Calculated properties

Q: What does HSEsol give for rock-salt LaP (No. 225)?
A: The lattice constant a is 6.010 Å.
Experiment gives it a = 6.01 Å (rock-salt).

Task: estimate the r2SCAN+rVV10 result for Al-terminated Ta<sub>2</sub>AlC (0001) covered by Zn (0001).
Answer: work of separation 1.85 J/m², work of adhesion (at most twice the metal's surface energy) 1.15 J/m², contact angle 0 degrees and spacing 2.42 Å

Task: estimate the r2SCAN+rVV10 result for Ca<sub>2</sub>LaCBi (No. 123).
Answer: band centre from the Fermi level (filled shells, Bi 6s) -11.07 eV, electrons per atom (filled shells, Bi 6p) 4.3 and band centre from the Fermi level (filled shells, Bi 6p) -2.63 eV

Q: What does r2SCAN+rVV10 with HSE06 band edges give for Cd vacancy in CdIn2GeAs4 (I-42m) (in the growth that favours it most) (remark: further charges may be stable)?
A: The formation energy with Fermi level at valence band top (charge +2) is 2.35 eV, the formation energy with Fermi level at valence band top (charge 0) is 2.32 eV, the formation energy with Fermi level at valence band top (charge -1) is 2.34 eV and the formation energy with Fermi level at valence band top (charge -2) is 2.43 eV.

Q: What does r2SCAN give for Mg2CuIn2 (Ibam)?
A: The width of hyperbolic range is 0.00 eV and the mean interband ε2 from 800 to 2500 nm is 77.

Task: estimate the HSE06 result for SrPtUO<sub>6</sub> (No. 163).
Answer: calculated band gap 3.09 eV

Task: estimate the r2SCAN+rVV10 result for Li<sub>2</sub>PbTcCl<sub>8</sub> (No. 2).
Answer: formation energy -1.47 eV/atom

Q: What does RS-DDH give for Sr<sub>3</sub>CaO<sub>4</sub> (No. 221) (uniaxial strain ∥ [001]: +1%, transverse dimensions constant)?
A: The calculated band gap is 5.62 eV.